B6N3AsP2(10-10) slab (space group P31m, #157), slab thickness = 4.3 Å
functional: GGA-PBE
remark: doubtful: it includes the strain energy of another functional's geometry
surface energy: 0.2 J/m²

K2BrI(110) slab (space group P4/mmm, #123), slab thickness = 8.9 Å
functional: WC
surface energy: 0.2 J/m²

B1 HfC(001) slab, slab thickness = 9.3 Å
functional: DFT-LDA
remark: doubtful: it includes the strain energy of another functional's geometry
surface energy: 2.2 J/m²
measured: HfC (phase not stated): mean surface energy = 2.13 J/m² (1723 K, multiphase equilibrium)

Au3CuSn4 (space group C2/m), (100) surface, 16.1 Å film
functional: revPBE+D3(BJ)
remark: doubtful: it includes the strain energy of another functional's geometry
surface energy: 1.5 J/m²

B11 AgZr(110) slab (space group P4/nmm, #129), slab thickness = 4.9 Å
functional: r2SCAN meta-GGA
surface energy: 1.5 J/m²

Mg26CrO27 (space group I4/mmm), (110) surface
functional: r2SCAN meta-GGA
remark: may be polar
surface energy: 1.0 J/m²

BaNCSCl(010) slab (space group P2_1/m, #11), slab thickness = 9.2 Å
functional: GGA-PBEsol
surface energy: 0.3 J/m²

GaY3C(100) slab (space group Pm-3m, #221)
functional: r2SCAN meta-GGA
surface energy: 1.2 J/m²

USi3(111) slab (space group Pm-3m, #221)
functional: r2SCAN meta-GGA
surface energy: 1.5 J/m²

YNi2Ge2 (space group I4/mmm), (001) surface, no spin
functional: r2SCAN meta-GGA
surface energy: 1.5 J/m²

Zr2Ho2O7(111) slab (space group Fd-3m, #227)
functional: r2SCAN meta-GGA
remark: may be polar
surface energy: 1.4 J/m²

tetragonal GeO2(100) slab, slab thickness = 4.4 Å
functional: PBE+D3(BJ)
remark: doubtful: it includes the strain energy of another functional's geometry
surface energy: 1.1 J/m²

W2MoGe2Si4 (space group Fmm2), (100) surface, 6.9 Å film
functional: PET-OMAD-S (machine-learned potential)
surface energy: 2.0 J/m²

BaCsAs(111) slab (space group F-43m, #216)
functional: r²SCAN+rVV10
remark: may be polar
surface energy: 0.3 J/m²

Os2NbZr(211) slab (space group Fm-3m, #225)
functional: r2SCAN meta-GGA
surface energy: 2.3 J/m²

rutile SnO2 (space group P42/mnm), (100) surface, 9.5 Å film
functional: GGA-PBEsol
surface energy: 1.3 J/m²

CdI2-type GeI2 (space group P-3m1), (10-13) surface
functional: optB86b-vdW
surface energy: 0.3 J/m²

B20 CoSi(001) slab, slab thickness = 4.4 Å
functional: GGA-PBEsol
remark: doubtful: it includes the strain energy of another functional's geometry
surface energy: 2.2 J/m²

BP (space group P3m1), (10-10) surface
functional: r2SCAN meta-GGA
remark: may be polar
surface energy: 2.3 J/m²